{"formula": "YNiP₂", "sg": "#62", "case": "NSP calculation", "xc": "r2SCAN", "calculated band gap [eV]": 0.00}
{"formula": "RbLi₄Cu₃F₁₂", "sg": "#204", "xc": "r2SCAN", "reflectance (450 nm) [%]": 7, "reflectance (550 nm) [%]": 9, "reflectance (633 nm) [%]": 8, "reflectance (650 nm) [%]": 8}
{"formula": "AgPtBr₂F₄", "sg": "#12", "xc": "r2SCAN", "states at the Fermi level [per eV per atom]": 0.37}
{"formula": "Sr₃(BO₃)As", "sg": "#194", "case": "at a temperature of 300 K", "xc": "r2SCAN", "cubic forces at classical thermal displacements percent of harmonic": 14, "four phonon percent of heat carrying phonons scattering": 8, "tunnelling percent of conductivity": 5}
{"formula": "Na₄Zr₂TiO₄(CO₃)₄", "sg": "#15", "xc": "r2SCAN", "electrons per atom (filled shells, O 2p)": 4.8, "band centre from the valence band top (filled shells, O 2p) [eV]": -2.65}
{"formula": "MnPd₃In₂", "sg": "#65", "xc": "r2SCAN", "states at the Fermi level per eV per atom of its element (Mn 3d)": 0.19, "states at the Fermi level per eV per atom of its element (Pd 4d)": 0.19, "states at the Fermi level per eV per atom of its element (In 5s)": 0.071, "states at the Fermi level per eV per atom of its element (In 5p)": 0.33}
{"formula": "Hf₃ZnO", "sg": "#63", "xc": "r2SCAN", "remark": "metallic, and in good metals electrons carry most of the heat", "electronic thermal conductivity by Wiedemann Franz at 300 K [W/(m K)]": 16, "bulk over shear modulus": 1.81, "longitudinal sound speed [km/s]": 4.70, "transverse sound speed [km/s]": 2.65, "mean sound speed [km/s]": 2.95, "Debye temperature [K]": 347, "minimum lattice thermal conductivity [W/(m K)]": 0.87}
{"formula": "LaYTe2", "sg": "R-3m", "xc": "r²SCAN+rVV10", "elastic constant (C11) [GPa]": 97.3, "elastic constant (C12) [GPa]": 35.9, "elastic constant (C13) [GPa]": 59.5, "elastic constant (C33) [GPa]": 76.7, "elastic constant (C44) [GPa]": 53.2, "elastic constant (C14) [GPa]": 30.2}
{"formula": "KAcSn₂Cl₈", "sg": "#2", "xc": "r²SCAN+rVV10", "field gradient Vzz (Sn) [×10²¹ V/m²]": -13.8, "field gradient's asymmetry (Sn)": 0.16}
{"formula": "BaCuAgSb₂", "sg": "#129", "xc": "r²SCAN+rVV10", "remark": "metallic, and in good metals electrons carry most of the heat", "bulk over shear modulus": 2.24, "longitudinal sound speed [km/s]": 3.71, "transverse sound speed [km/s]": 1.96, "mean sound speed [km/s]": 2.19, "Debye temperature [K]": 224, "minimum lattice thermal conductivity [W/(m K)]": 0.50}
{"formula": "Ba8In2Ge", "sg": "C2/m", "xc": "r2SCAN", "resistivity times mean free path along worst axis [×10⁻¹⁶ Ω m²]": 131, "spin polarisation of current [%]": 97}
{"formula": "BaMnF6", "sg": "R-3m", "xc": "r2SCAN", "remark": "the magnetic order is undecided", "magnetic moment [μB/atom]": 0.00}